DFT results

crystal & space group & system & method & remark & result \\
\hline
Na₂[B(OH)₄]Cl & P4/nmm & hole carriers & HSE06 + spin-orbit coupling & - & (PF/τ)_max (300 K) 12 ×10¹⁰ W/(m K² s); (PF/τ)_max (600 K) 18 ×10¹⁰ W/(m K² s); (PF/τ)_max (900 K) 19 ×10¹⁰ W/(m K² s) \\
LiLaGe2 & Pnma & electrons & r2SCAN + spin-orbit coupling & The undoped crystal's own electrons and holes change the coefficient by 10 μV/K or more up to 10²¹ per cm³ at 300 K, up to 10²¹ at 600 K and up to 10²¹ at 900 K, and the second set's often at heavier doping and lower temperature too. Those values, of which some even have their sign reversed, hang on the overlap, and on giving electrons and holes the same relaxation time. r2SCAN can close a real gap. HSE06 gives these bands no gap & (PF/τ)_max (600 K) 0.46 ×10¹⁰ W/(m K² s); (PF/τ)_max (900 K) 2.4 ×10¹⁰ W/(m K² s) \\